Calculated properties

Compound; Symmetry; Theory; Result
Sr3Cu4Zn4; Immm, No. 71; r²SCAN; "volume-normalised absorption cross-section of a small spherical particle in water over 400–700 nm 29 μm²/μm³; volume-normalised absorption cross-section of a small spherical particle in water over 700–1350 nm 4.1 μm²/μm³"
C7H5N5; P21/m, No. 11; r²SCAN+rVV10; "E above hull 272 meV per atom; cohesive energy 5.17 eV atom⁻¹; mass density 1.55 g/cm^3"
titanite-type NaFe(AsO4)F; -; HSE06; calculated E_gap 3.8 eV
Ba6Ga5N; R-3c, No. 167; r²SCAN; "occupation n_2p per N atom 4.7; centroid of the occupied N 2p PDOS (EF = 0) -2.10 eV"
HfTiSbSe6; C2/m, No. 12; r²SCAN+rVV10; average volume per atom 26 Å³/atom
V2Mo6Cr; P-3m1, No. 164; r²SCAN; "real part of the dielectric constant at a wavelength of 633 nm -0.64; imaginary part of the dielectric function at 633 nm 30"
Sr2OI2; Ibam, No. 72; HSE06; calculated E_gap 4.4 eV
Sr3Ni4As4; Immm, No. 71; r²SCAN; "imaginary part of the interband dielectric function at 0.5 eV 42; imaginary part of the interband dielectric function at 0.75 eV 24; imaginary part of the interband dielectric function at 1 eV 16; imaginary part of the interband dielectric function at 1.25 eV 15; imaginary part of the interband dielectric function at 1.5 eV 15; imaginary part of the interband dielectric function at 2 eV 8.9"